DFT (r2SCAN) predicts that Mn3CrSe6 (space group R-3, #148) has a cell volume V (hexagonal axes) of 634.2 Å³ and a number of atoms in the cell of 30.

DFT-PBEsol predicts that LaIr3Zn2 (space group P6/mmm, #191) has a cell volume V (6 atoms) of 102.5 Å³.